Calculated properties

Task: estimate the PBEsol+DMFT result for TiCd2Sn in P4/mmm.
Answer: γ 5.900 mJ/(mol K²)

Q: What does PBEsol+DMFT give for Ir4Ni in I4/m?
A: The γ is 17.745 mJ/(mol K²).

Q: What does PBEsol+DMFT give for CoRh2S4 in Fd-3m?
A: The γ is 10.479 mJ/(mol K²).

Task: estimate the PBEsol+DMFT result for TiIrCo4 in F-43m (-1.2% uniaxial strain along [001]).
Answer: γ 85.80 mJ/(mol K²)

Q: What does PBEsol+DMFT give for Cr3Si-type V3Au?
A: The γ is 36.980 mJ/(mol K²).

Q: What does PBEsol+DMFT give for RuSeF in P3m1 (on the lattice of RuSF)?
A: The γ is 16.320 mJ/(mol K²).

Task: estimate the PBEsol+DMFT result for V2CN in P3m1 (on the lattice of Ta2CN).
Answer: γ 32.576 mJ/(mol K²)

Task: estimate the PBEsol+DMFT result for RuCo2NiIrAl5 in Amm2.
Answer: γ 14.54 mJ/(mol K²)

Task: estimate the PBEsol+DMFT result for TiCu2 in P63/mmc.
Answer: γ 20.709 mJ/(mol K²)

Q: What does PBEsol+DMFT give for Ti3Co2Cu in P4/mmm (+1.5% biaxial strain in the (001) plane)?
A: The γ is 20.868 mJ/(mol K²).

Task: estimate the PBEsol+DMFT result for Heusler ZrPd2In.
Answer: γ 6.416 mJ/(mol K²)

Q: What does PBEsol+DMFT give for Nb2ZnC in P63/mmc?
A: The γ is 2.628 mJ/(mol K²).

Task: estimate the PBEsol+DMFT result for Y2Cr3Al in R-3m.
Answer: γ 37.734 mJ/(mol K²)

Task: estimate the PBEsol+DMFT result for a slab model of the (111) surface of Y2FeGa6 (about 15 Å thick (on the ordered crystal's own axes), with Al for the outermost Ga) (remark: doubtful: the result may have an error that comes from the set-up or the analysis).
Answer: γ 43.632 mJ/(mol K²)

Task: estimate the PBEsol+DMFT result for Ir5Ni in P4/mmm (-2% biaxial strain in the (110) plane).
Answer: γ 14.328 mJ/(mol K²)

Task: estimate the PBEsol+DMFT result for a (1 1 1) slab of Ti6CSb2 in Fm-3m (4.8 Å film).
Answer: γ 47.592 mJ/(mol K²)